Simulation summary

r2SCAN run on orthorhombic Hf₂PtN (Cmcm, No. 63), (010) face finished: work function Φ = 4.58 eV
r2SCAN run on tetragonal SrCu₂Ga₈ (I4/mmm, No. 139), (102) face finished: work function Φ = 3.82 eV
r2SCAN run on tetragonal BaMg₁₂ (I4/mmm, No. 139), (100) face, terminated by Mg over Mg and 4 Mg finished: work function Φ = 3.71 eV
r2SCAN run on tetragonal CaAu₂Ge₂ (I4/mmm, No. 139), (101) face, terminated by Au over Ge finished: work function Φ = 4.82 eV
SOGGA run on Pd₃Ni, slab model of the (0001) surface, thickness of about 9 Å, with substitution of the outermost Pd by Co finished: work function Φ = 4.87 eV
r2SCAN run on orthorhombic Ba₂Si₅N₈ (Pmn2₁, No. 31), (001) face, terminated by Si over Ba finished: work function Φ = 3.43 eV
r2SCAN run on tetragonal MnRhIr (P4/mmm, No. 123), (111) face finished: work function Φ = 4.53 eV
r2SCAN run on tetragonal Ni₅Zn₂Al (I4/mmm, No. 139), (001) face, terminated by 2 Zn over 2 Ni finished: work function Φ = 3.80 eV
r2SCAN run on tetragonal Mg₂Ir₅GeB₂ (P4/mbm, No. 127), (210) face, terminated by Mg over Mg and Ir₃Ge finished: work function Φ = 4.52 eV
r2SCAN run on orthorhombic TiW (Pmmn, No. 59), (011) face, terminated by 2 Ti over TiW finished: work function Φ = 3.43 eV
r2SCAN run on monoclinic Ti₂Mo₂C₃ (C2/m, No. 12), (100) face, terminated by half a layer of C over TiMo finished: work function Φ = 5.03 eV
PBEsol run on orthorhombic Mo₃B₄ (Immm, No. 71), (170) face finished: work function Φ = 4.64 eV
HSE06 run on ZrSnTe₂S₂, two-dimensional crystal (remark: doubtful: this k-mesh is coarse for a metal) finished: work function Φ = 5.50 eV
r2SCAN run on rhombohedral La₄N₃S (R-3m, No. 166), (01-18) face finished: work function Φ = 1.65 eV
N12 run on MoPd5 (P-62m), (10-10) surface, 12.4 Å film finished: work function Φ = 4.51 eV
r2SCAN run on Sc2CoRu (Fm-3m), (110) surface finished: work function Φ = 3.91 eV